Ta5Pd2 [I4/mmm, no. 139] | r²SCAN | unit-cell volume 240.5 Å³ | number of atoms in the cell 14 | volume per atom 17.18 Å³
MgSbSe2I [C2/m] | LDA | unit-cell volume (20 atoms) 520.0 Å³
Zn6PAs3 [R-3m, no. 166] | GGA-PBEsol | unit-cell volume (hexagonal axes) 578.8 Å³ | number of formula units Z 3
Cd2HgS2Se [P3m1, no. 156] | PET-MAD-S 1.6 (machine-learned potential) | unit-cell volume (Z = 2) 321.1 Å³
Ti2Mn2VFeAl2 [P-4m2, no. 115] | GGA-PBEsol (remark: doubtful) | unit-cell volume 104.2 Å³ | number of atoms in the cell 8
Ti4PtAl5 [P4/mmm] | GGA-PBEsol | unit-cell volume 155.0 Å³ | number of atoms in the cell 10
IrRhAg6 [P-6m2, no. 187] | GGA-PBEsol | unit-cell volume (8 atoms) 127.2 Å³
LiMgSn4 [I4/mcm, no. 140] | r²SCAN | unit-cell volume (Z = 4) 582.7 Å³
Ga3AlO6 [R-3, no. 148] | r²SCAN | unit-cell volume (hexagonal axes) 561.0 Å³ | number of formula units Z 6 | volume per atom 9.350 Å³
Pa2GeO6 [P2_1/m, no. 11] | r2SCAN+rVV10 | unit-cell volume (Z = 2) 265.1 Å³
C14H8AsF8N3S [C2/c] | r2SCAN+rVV10 | unit-cell volume (Z = 4) 1571 Å³
MgCdSi2Se6 [C2, no. 5] | r²SCAN | unit-cell volume 545.4 Å³ | number of atoms in the cell 20
LiAg3TiSeS3 [R3m, no. 160] | GGA-PBEsol | unit-cell volume (hexagonal axes, 27 atoms) 609.2 Å³
CdSe2 [Fm-3m, no. 225] | r²SCAN | unit-cell volume 296.9 Å³ | number of atoms in the cell 12
Co2Ni2AgAl5 [P2/m, no. 10] | r²SCAN | unit-cell volume (10 atoms) 123.7 Å³
Ta3V2W [Cmmm, no. 65] | r²SCAN | unit-cell volume 392.6 Å³ | number of formula units Z 4
Ba2Cu6In [P-3m1, no. 164] | TM | unit-cell volume (Z = 1) 175.1 Å³ | volume per atom 19.46 Å³
MnO(SO4) [P4/n, no. 85] | r2SCAN+U | unit-cell volume 141.0 Å³ | number of atoms in the cell 14
InGa2PAs2 [P3m1, no. 156] | GGA-PBE | unit-cell volume (6 atoms) 148.0 Å³ | volume per atom 24.66 Å³
BaHgPb [C2/m, no. 12] | SevenNet-0 (machine-learned potential) | unit-cell volume (12 atoms) 418.6 Å³ | volume per atom 34.88 Å³
CuZnBS3 [C222_1, no. 20] | HSEsol | unit-cell volume (Z = 4) 372.2 Å³ | volume per atom 15.51 Å³
Ti2CSi MAX phase | HSE12 | unit-cell volume (8 atoms) 100.7 Å³
Y2MgAl3 [R-3m] | r²SCAN | unit-cell volume (hexagonal axes) 384.5 Å³ | number of formula units Z 3 | volume per atom 21.36 Å³
Sr2MgRh2 [Immm, no. 71] | r²SCAN | unit-cell volume 238.8 Å³ | number of formula units Z 2 | volume per atom 23.88 Å³
Li4TeSeO8 [P222_1, no. 17] | MACE-MPA-0+D3(BJ) (machine-learned potential) | unit-cell volume (28 atoms) 290.9 Å³
WC-type HfS [P-6m2, no. 187] | r2SCAN+rVV10 | unit-cell volume 33.94 Å³ | number of atoms in the cell 2
Nb5N4 [Pm, no. 6] | r²SCAN | unit-cell volume (Z = 8) 874.1 Å³
MnPtNi2 [P4/mmm, no. 123] | GGA-PBEsol | unit-cell volume 48.40 Å³ | number of atoms in the cell 4
WMoSi4 [Cmmm, no. 65] | r²SCAN | unit-cell volume (12 atoms) 160.7 Å³
Cs2Te3 [Cmc21] | HSEsol | unit-cell volume 877.4 Å³ | number of atoms in the cell 20
KCa4Sb3 [P4/mmm] | r²SCAN | unit-cell volume (Z = 1) 323.0 Å³ | volume per atom 40.38 Å³
ZrNbRuN3 [P6_322, no. 182] | HISS | unit-cell volume (12 atoms) 129.6 Å³